Calculations on Ba5PbP2 [I4/mcm] with r²SCAN+rVV10 yield an energy above hull of 0.0 meV/atom, a cohesive energy of 3.74 eV/atom, a density of 5.19 g/cm³ and a formation energy with spin-orbit coupling of -1.080 eV/atom. With r2SCAN meta-GGA, we obtain for TaNb7AlGaGe2 [P1, No. 1] a mean distance from Nb to its 15 nearest neighbours of 3.078 Å. Calculations on intermetallic YNi3Rh2 [Cmmm, No. 65] with r2SCAN meta-GGA yield a states at the Fermi level per eV per atom of its element (Y 4d) of 0.22, a states at the Fermi level per eV per atom of its element (Ni 3d) of 0.97 and a states at the Fermi level per eV per atom of its element (Rh 4d) of 1.09. Calculations on HgBePO4 [Pna21] with r2SCAN meta-GGA yield a mean Bader charge (Hg) of 0.69 e, a mean Bader charge (Be) of 1.77 e, a mean Bader charge (P) of 3.90 e and a mean Bader charge (O) of -1.59 e. Calculations on Hf4ZnC2S [P-6m2] with r2SCAN meta-GGA yield a mean Bader charge (Hf) of 1.75 e, a mean Bader charge (Zn) of -1.04 e, a mean Bader charge (C) of -2.28 e and a mean Bader charge (S) of -1.42 e. Experiment gives unstrained CdTe (zincblende, F-43m) a thermal conductivity of 0.0628 W/(cm K) (approximate). With GGA-PBEsol, we obtain for zinc-blende CdTe (under biaxial strain of +2% in the (110) plane) a lowest optical phonon at the zone centre (negative if imaginary) of 133.3 cm⁻¹, a mean lattice thermal conductivity at 300 K of 6.187 W/(m K) and a mean lattice thermal conductivity at 300 K with a single isotope of each element of 6.308 W/(m K). With r2SCAN meta-GGA, we obtain for LaInOSe2 [P4/nmm, No. 129] (remark: has imaginary modes; without LO-TO splitting) a highest zone-center phonon frequency of 460 cm-1. Calculations on Al(Zr) in orthorhombic-I ZrO2 [Pbca, No. 61] with r²SCAN with HSE06 band edges yield an emission width at 300 K (electron capture at charge 0) of 0.61 eV.